* fluorcaphite (SrCa4P3O12F): DFT-r2SCAN shear elastic modulus 49 GPa, E 125 GPa
* RbGeVTe3 in P21/m: r2SCAN+rVV10 n(Rb 4p) per atom summed over filled states 6.0, barycentre of the filled part of the Rb 4p band referenced to the valence band edge Ev -12.08 eV, n(Ge 4s) per atom summed over filled states 1.7, barycentre of the filled part of the Ge 4s band referenced to the valence band edge Ev -7.92 eV, n(Ge 4p) per atom summed over filled states 2.4, n(V 3d) per atom summed over filled states 3.8